Simulation summary

According to r2SCAN+rVV10, BiPO4 [I41/amd] has a unit-cell volume of 310.6 Å³, a number of atoms in the cell of 24 and a volume per atom of 12.94 Å³. At the PBEsol level, TiAg [P-6m2] shows a unit cell volume (Z = 1) of 32.78 Å³ and a volume per atom of 16.39 Å³.